Simulation summary

compound; space group; method; result
beta-USi2; -; r²SCAN; "zz component of the Si electric-field-gradient tensor in its principal axis system -2.58 ×10²¹ V/m²; silicon electric field gradient (EFG) asymmetry parameter 0.15"
ScHfCu4; P4/mmm; r²SCAN; "zz component of the Sc electric-field-gradient tensor in its principal axis system 0.63 ×10²¹ V/m²; scandium electric field gradient (EFG) asymmetry parameter 0.00; abs(C_Q) for Sc 3.35 MHz; highest Sc NQR frequency 0.718 MHz; zz component of the Hf electric-field-gradient tensor in its principal axis system 5.75 ×10²¹ V/m²; hafnium electric field gradient (EFG) asymmetry parameter 0.00"